With r2SCAN+rVV10 with independent particles and HSE06's gap, at long wavelengths, we obtain for KZnP [P63/mmc] (gap: HSE06, wavelength: 589, thickness: 500) an index of refraction n(λ → ∞) at the independent-particle level of 2.60 and a long-wavelength birefringence in the independent-particle approximation of 0.622.

With r2SCAN meta-GGA, we obtain for EuC10 [Im-3] a Eu 5d orbital occupancy per atom of 1.1, a normalized first moment of the occupied Eu 5d projected density of states about EF of -3.79 eV, a Eu 4f orbital occupancy per atom of 6.9, a normalized first moment of the occupied Eu 4f projected density of states about EF of -0.93 eV, a C 2p orbital occupancy per atom of 2.9 and a normalized first moment of the occupied C 2p projected density of states about EF of -7.52 eV.